ZrCoSi (101) surface (space group Pnma) by DFT (r2SCAN) → work function φ 3.44 eV
AgCu9 (110) surface (space group Pmmm), d_slab = 4.2 Å by DFT (PBEsol) → work function φ 4.86 eV